Computed values

At the r2SCAN+rVV10 level, ordered CrSe$_{0.5}$S$_{1.5}$ (P3m1) shows a mean phonon frequency of 257 cm-1, a Debye characteristic temperature from the first moment of the phonon spectrum of 493 K, a width of the widest forbidden frequency range between phonon bands of 0 cm-1, a phonon zero-point energy E$_{ZP}$ of 47.8 meV per atom and an isochoric specific heat capacity (298 K) of 0.466 J/(g K).
According to HSE, $\mathrm{S_{i}}$ in ordered Mg$_{0.2}$Cd$_{0.8}$S (R3m) has a donor level (+1/0) above E$_{v}$ of 0.16 eV and a donor ionization energy (+1/0) of 2.23 eV.
According to r²SCAN, H1 S1 Y1 (P$\bar{6}$m2) has a conduction-band effective mass of 0.32 m_e.
At the r2SCAN+rVV10 with HSE06 band edges level, $\mathrm{V_{Sb}}$ in Ga2 Sb1 Se4 (P4/nnc) shows a number of unpaired electrons in the -1 charge state of 0.00, a number of unpaired electrons in the -2 charge state of 1 and a number of unpaired electrons in the -3 charge state of 0.00.
At the HSE level, HgAsP (P41212) shows a total magnetic moment per atom of 0.00 μB/atom.
At the r2SCAN+rVV10 level, NaCl-type HgTe shows a crystal density of 9.87 g/cm3, an energy relative to the most stable decomposition products of 94 meV per atom, an E$_{coh}$ per atom of 1.69 eV per atom and a DOS at the Fermi level of 0.60 per eV per atom. Experimentally, HgTe (F-43m) has a cohesive energy of 1.65 eV per atom. Experimentally, HgTe (coloradoite, F-43m) has a density of 8.07 g/cm³ (natural mineral, specific gravity).
At the r2SCAN+SOC level, Mo1 S3 Sr1 (Pm$\bar{3}$m) (external pressure of 3 GPa) shows a V/N of 20.8 Å3/atom.
At the HSE06 with spin–orbit coupling level, electrons in the conduction band of Pb2 Se5 (P1) shows a thermopower S with 1e+18 carriers/cm³ at 300 K of -497 uV/K, a thermopower S with 1e+19 carriers/cm³ at 300 K of -305 uV/K, a thermopower S with 1e+20 carriers/cm³ at 300 K of -145 uV/K and a thermopower S with 1e+21 carriers/cm³ at 300 K of -29 uV/K.
At the r²SCAN level, Au4InBiSb2 (I4/mmm) shows a real relative permittivity (n² − k²) at 633 nm of -27 and an imaginary dielectric function ε$_{2}$(633 nm) of 22.
According to r²SCAN, Cr1 W4 (I4/m) has an interband contribution to ε$_{2}$ at 0.5 eV of 32, an interband contribution to ε$_{2}$ at 0.75 eV of 30, an interband contribution to ε$_{2}$ at 1 eV of 25, an interband contribution to ε$_{2}$ at 1.25 eV of 22, an interband contribution to ε$_{2}$ at 1.5 eV of 27 and an interband contribution to ε$_{2}$ at 2 eV of 29.
According to r2SCAN+rVV10, Al2 Ca2 Se5 (P$\bar{3}$m1) (at T = 300 K) has a median free path of the heat carriers of 37 nm, a median group velocity of heat-carrying phonons of 2.1 km s⁻¹ and a median lifetime of the phonons responsible for heat conduction of 17 ps.
According to HSE, $\mathrm{V_{O}}$ in In2 O9 Sc4 (P$\bar{3}$c1) (Wyck. 6f, x/a = 0.31, y/b = 0, z/c = 0.25) (remark: further charges may be stable) has a double donor level (+2/+1) above E$_{v}$ of 3.17 eV, a double donor level (+2/+1) below E$_{c}$ of 2.26 eV, a donor level (+1/0) above E$_{v}$ of 3.42 eV, a donor ionization energy (+1/0) of 2.01 eV, a transition level (0/-2) above E$_{v}$ of 5.12 eV and a transition level (0/-2) below E$_{c}$ of 0.31 eV.
According to r²SCAN, Ru2ZrGa (P4/mmm) has a ρλ figure of merit along the worst transport axis of 13.1 ×10⁻¹⁶ Ω m².
At the HSE level, Ge3 O9 Si1 Sn1 (C2) (remark: doubtful) shows a conduction-band effective mass of 1.73 m_e.
At the r²SCAN level, Ge1 Ir1 Te1 (P2$_{1}$/c) shows a pressure derivative of the band gap of 21.5 meV/GPa, a theoretical band gap volume deformation potential of -2.85 eV, a theoretical hydrostatic deformation potential of the lowest direct gap (dE/d ln V) of -3.07 eV and a bulk modulus of 133 GPa.
At the r²SCAN level, neutral $\mathrm{V_{Cu}}$ in Cu1 Ge1 P1 S1 (Pca2$_{1}$) (Cu-rich regime) shows a formation energy E$_{f}$ of 0.79 eV.
According to r2SCAN with spin–orbit coupling, p-type transport in C$_{7}$H$_{6}$CuIN$_{4}$ (C2) (remark: The undoped crystal's own electrons and holes change the coefficient by 10 μV/K or more up to 10¹⁸ per cm³ at 900 K, and the second set's often at heavier doping and lower temperature too. Those values hang on the gap, and on giving electrons and holes the same relaxation time. r2SCAN usually makes a gap too narrow. HSE06 gives these bands a gap of 2.79 eV; The holes are so heavy that they may hop rather than move in bands, which the calculation assumes) has a thermopower S with 1e+18 carriers/cm³ at 300 K of 701 uV/K, a thermopower S with 1e+19 carriers/cm³ at 300 K of 502 uV/K, a thermopower S with 1e+20 carriers/cm³ at 300 K of 305 uV/K and a thermopower S with 1e+21 carriers/cm³ at 300 K of 114 uV/K.
At the r2SCAN+rVV10 level, tetragonal Bi$_{2}$O$_{2}$Te (103) with a cubic NiAl (110) overlayer (remark: this method failed a lab check: work of separation) shows an ideal work of separation of 1.38 J m-2.
According to PBEsol with spin–orbit coupling, I3 Zr1 (P6$_{3}$/mcm) has a high-energy cut-off of the phonon spectrum of 26 meV.
According to GGA-PBEsol, A15 Mo$_{3}$Sn (Pm$\bar{3}$n) has a bulk elastic modulus of 236 GPa.
At the DD-RSH-CAM level, $\mathrm{H_{O}}$ (site 1 of 3) in triclinic Sr$_{2}$MgMoO$_{6}$ (1/24 substitution) (remark: doubtful) shows a total spin magnetic moment of the cell of 1 μB.
At the r2SCAN with the gap of HSE06, with independent particles level, CuAlSi2P4 (I-4) shows a maximum refractive index over all polarization directions at a wavelength of 1310 nm of 3.22.
At the r2SCAN+rVV10 level, Cmcm ScSi(111) on Cm ScAl3N4(010) [wurtzite (11-20)] shows a shortest distance across the interface of 2.02 Å and an interfacial dipole shift of 1.04 eV.
At the r²SCAN level, Ag1 Ga2 Sc1 (P4/mmm) shows an elastic modulus c$_{11}$ of 140 GPa, an elastic modulus c$_{12}$ of 60.7 GPa, an elastic modulus c$_{13}$ of 66.7 GPa, an elastic modulus c$_{33}$ of 146 GPa, an elastic modulus c$_{44}$ of 56.3 GPa and an elastic modulus c$_{66}$ of 52.0 GPa.